compound; space group; case; functional; result
Sc5Pt4Al; P4/mmm; -; DFT (r2SCAN); "permittivity at 633 nm (ε1) -5.8; permittivity at 633 nm (ε2) 10"
Zr3Al4C6; R-3m; (0001) surface, ending in Al over C; DFT (r2SCAN); work function 4.29 eV
Cs2UNp2S6 (cesium uranium neptunium sulfide); C2/m; -; r2SCAN+rVV10; magnetisation 0.33 T
Ti2TaSb (titanium tantalum antimonide); P4/mmm; -; DFT (PBEsol); elastic Debye temperature 372.4 K